compound  symmetry  functional  result
Cu9Cs10Br6Cl14  Imm2, No. 44  r²SCAN  volume of the conventional unit cell (Z = 2) 2453 Å³; volume per atom 31.45 Å³
AgLaMgSiGe  C222_1, No. 20  LDA  volume of the conventional unit cell (Z = 4) 395.5 Å³; volume per atom 19.77 Å³